DFT results

DFT-PBEsol gives SrMn2As2 (I4/mmm) (at 0.5 GPa) a minimum optical phonon frequency ω$_{min}$ at the Γ point (imaginary modes negative) of 98.30 cm⁻¹.
r²SCAN+U predicts that AgNiFeF6 (P-31c) has a T$_N$ of 6.3 K, a magnetic transition temperature from mean-field theory (MFT) of 11 K, a Curie–Weiss θ of -16 K, a bandwidth of the spin-wave dispersion of 3.0 meV and a highest magnon speed of 0.34 km s⁻¹.